Formula & Space group & System & Functional & Remark & Result \\
\hline
I4 In2 Rb1 Tl1 & P2/m & - & HISS & - & computed widest DOS gap near the Fermi level EF 2.753 eV; computed ε(lowest unoccupied) − ε(highest occupied) 2.753 eV \\
Al1 Ga1 I2 S2 & Pc & - & rev-vdW-DF2 & doubtful: it includes the strain energy of another functional's geometry & ΔEf -0.93 eV atom⁻¹ \\
As1 Cu1 Si1 Ti1 & P4/nmm & - & r2SCAN & - & shear elastic modulus 77.1 GPa; Young's modulus 194 GPa; Poisson's ratio σ 0.25; ρ_calc 6.11 g/cm3; modulus of hydrostatic compression 129 GPa; Ranganathan–Ostoja-Starzewski anisotropy index 0.27 \\
ZrSi2-type hafnium disilicide & - & - & r2SCAN & - & density of states at the Fermi level with spin-orbit coupling 0.22 per eV per atom; cohesive energy with SOC 5.67 eV atom⁻¹ \\
Fe₃Si(111) on a Sc₂O₂S(0001) substrate & - & - & r2SCAN+rVV10 & - & shortest interatomic distance across the interface 1.93 Å; interfacial dipole 0.39 eV \\
O6 Pb1 Sc2 Sn1 & R-3 & - & PBEsol & - & static dielectric constant κ 20.4 \\
Ni1 O12 Ru2 Sr6 & C2/m & - & r2SCAN+U & - & r.m.s. amplitude of vibration of ruthenium parallel to the a axis at 298 K 0.052 Å; square root of the b-axis mean-square displacement of Ru at 298 K 0.052 Å; r.m.s. amplitude of thermal vibration of Ru along the c-axis at T = 298 K 0.059 Å; r.m.s. amplitude of vibration of oxygen parallel to the a axis at 298 K 0.093 Å; square root of the b-axis mean-square displacement of O at 298 K 0.094 Å; r.m.s. amplitude of thermal vibration of O along the c-axis at T = 298 K 0.088 Å \\
Y2CrPt3Ge4 & P-4m2 & - & r2SCAN & - & max. atomic-sphere spin moment ms 3.02 μ_B \\
Cl3 F3 In2 Np1 & Amm2 & - & r2SCAN & - & V/N 22.2 Å³/atom \\
Au6 Ga1 Mg1 & P4/mmm & - & r2SCAN & - & 5d-projected electron count per Au site in the occupied bands 9.7; normalized first moment of the occupied Au 5d projected density of states about EF -4.77 eV; 4s-projected electron count per Ga site in the occupied bands 1.5; normalized first moment of the occupied Ga 4s projected density of states about EF -6.35 eV; 4p-projected electron count per Ga site in the occupied bands 2.5; normalized first moment of the occupied Ga 4p projected density of states about EF -4.17 eV \\
Mo3 W4 & R-3m & - & WC & - & DOS within ~0.2 eV of EF 0.512 states/eV per atom \\
Y8Sn3GeTe4 & R-3m & - & r2SCAN+rVV10 & - & imaginary part of the interband dielectric function at 0.5 eV 14; imaginary part of the interband dielectric function at 0.75 eV 12; imaginary part of the interband dielectric function at 1 eV 14; imaginary part of the interband dielectric function at 1.25 eV 15; imaginary part of the interband dielectric function at 1.5 eV 13; imaginary part of the interband dielectric function at 2 eV 11 \\
Se4 Sn5 Te1 & I4/mmm & - & PBEsol & - & elastic constant C44 14.35 GPa; VRH Poisson's ratio 0.276; aggregate compressional wave velocity VP 3.795 km/s; transverse wave speed cT in a polycrystalline solid 2.110 km/s; Debye temperature from elastic constants 232.3 K \\
MoO2IBr & Cc & - & r2SCAN+rVV10 & - & Mo–O nearest-neighbor distance 1.71 Å; Mo–Br nearest-neighbor distance 2.48 Å; Mo–I nearest-neighbor distance 2.70 Å \\
Ag2 Mg2 Zn3 & C2/m & - & r2SCAN & - & bulk modulus B 70 GPa \\
C1 Si7 Sn8 & R3m & at 1 GPa & BEEF-vdW & - & V/N 26.3 Å³/atom \\
Ba2 Nb2 O8 Sr1 & R-3m & - & HSE06+BSE & - & electron–hole binding energy of the lowest direct excitonic state 1.014 eV; lowest dipole-allowed exciton energy 5.083 eV; refractive index n at 589 nm with electron-hole interaction 1.983 \\
niocalite Ca₇NbSi₄O₁₇F & - & fluorine vacancy, in the growth that favours it most & r2SCAN with HSE06 band edges & - & formation energy for EF in the middle of the band gap 0.04 eV \\
non-crystalline Hf₀.₅₅Al₀.₄₅O₀.₇₁N₀.₇₁ & - & - & r2SCAN+rVV10 & a learned potential made the glass & harmonic heat capacity at 500 K 0.397 J/(g K); harmonic heat capacity at 600 K 0.414 J/(g K) \\
As3 La2 Mg1 Pd4 & P-4m2 & - & r2SCAN & - & N_5d(EF) of La in states/(eV·La atom) 0.70; N_4f(EF) of La in states/(eV·La atom) 0.090; N_4d(EF) of Pd in states/(eV·Pd atom) 0.26; N_4s(EF) of As in states/(eV·As atom) 0.022; N_4p(EF) of As in states/(eV·As atom) 0.37 \\
Be1 Ga1 N1 S1 & P3m1 & - & HSE06 & - & minimum vertical separation between the two lowest conduction bands near the CBM (HSE06, up to 5 eV) 1.12 eV \\
Cu2 In5 Ni1 Sn1 & P3m1 & - & r2SCAN & - & net magnetization 0.00 Bohr magnetons per atom \\
RhNi3 & Pmmn & (100) surface, 8.2 Å film & r2SCAN & - & net magnetization 0.89 Bohr magnetons per atom \\
Cr2 Gd4 Mg1 Mn1 O12 & P-1 & - & r2SCAN+U & - & bulk modulus B 186 GPa \\